Simulation summary

MgCuIn (No. 189) was studied in the RPA on formation and cohesion (on PBEsol's orbitals), where its cohesive energy E_coh from ACFDT-RPA equals 2.43 eV/atom.

Zr2Zn (I4/mmm) was studied in the RPA on formation and cohesion (on PBEsol's orbitals), where its cohesive energy E_coh from ACFDT-RPA equals 4.54 eV/atom.

MgAg₂Zn (No. 225) was studied in the RPA on formation and cohesion (on PBEsol's orbitals), where its cohesive energy E_coh from ACFDT-RPA equals 2.13 eV/atom and its E_f (RPA) equals -0.17 eV/atom.